HSE06 hybrid DFT predicts that Heusler FeCo2Ge in Fm-3m has a theoretical bandgap Eg for a single spin orientation of 1.87 eV.

HSE06 hybrid DFT gives trigonal MnAgSe2 in P3m1 a theoretical bandgap Eg for a single spin orientation of 2.43 eV.

HSE06 hybrid DFT predicts that tetragonal MnCo2S4 in P4122 has a theoretical bandgap Eg for a single spin orientation of 1.72 eV.